At the r2SCAN level, MgTaNbO6 (magnesium tantalum niobium oxide) [P-31c] shows a cell volume V of 209.5 Å³ and a number of formula units Z of 2.
According to SCAN, BAl3Sb4 [P-4m2] has a cell volume V of 211.5 Å³, a number of atoms in the cell of 8 and a volume per atom of 26.44 Å³.
According to LDA, Xe [Fm-3m] has a conventional cell volume of 197.2 Å³, a number of atoms in the cell of 4 and a volume per atom of 49.29 Å³.
According to r2SCAN+U, Ti4VO8 (titanium vanadium oxide) [P1] has a volume of the unit cell of 149.4 Å³ and a number of formula units Z of 1.